DFT results

Calculations on trigonal Ca2MgS3 (P-3m1) (at 600 kelvin) with r2SCAN meta-GGA yield a lattice thermal conductivity within one 100 nm grain (a) of 3.4 W/(m K), a lattice thermal conductivity within one 100 nm grain (b) of 3.4 W/(m K) and a lattice thermal conductivity within one 100 nm grain (c) of 3.7 W/(m K).